Simulation summary

At the r2SCAN with the coupling to phonons level, BaNb₇O₉ (barium niobium oxide) (P4/mmm) shows an electronic heat capacity coefficient γel (r2SCAN functional) of 10.58 mJ/(mol K²).

According to r2SCAN with the coupling to phonons, Sc₄ZrN₅ (scandium zirconium nitride) (I4/m) has an electronic heat capacity coefficient γel (r2SCAN functional) of 4.18 mJ/(mol K²).

According to r2SCAN with the coupling to phonons, intermetallic Zr₃Ti₂Ir₃ (P6₃/mcm) has an electronic heat capacity coefficient γel (r2SCAN functional) of 28.45 mJ/(mol K²).